BaAgIn₂ (R3m)
functional: DFT (r2SCAN)
reflectance at a wavelength of 450 nm: 48 %
reflectance at a wavelength of 550 nm: 43 %
reflectance at a wavelength of 633 nm: 50 %
reflectance at a wavelength of 650 nm: 49 %

LaNiZn (Pnma)
functional: DFT (r2SCAN)
reflectance at a wavelength of 450 nm: 57 %
reflectance at a wavelength of 550 nm: 58 %
reflectance at a wavelength of 633 nm: 57 %
reflectance at a wavelength of 650 nm: 57 %

Zr₃InCN (P3̄m1)
functional: DFT (r2SCAN)
reflectance at a wavelength of 450 nm: 50 %
reflectance at a wavelength of 550 nm: 54 %
reflectance at a wavelength of 633 nm: 53 %
reflectance at a wavelength of 650 nm: 53 %

La₂RuPd (P4/mmm)
functional: DFT (r2SCAN)
reflectance at a wavelength of 450 nm: 53 %
reflectance at a wavelength of 550 nm: 57 %
reflectance at a wavelength of 633 nm: 54 %
reflectance at a wavelength of 650 nm: 54 %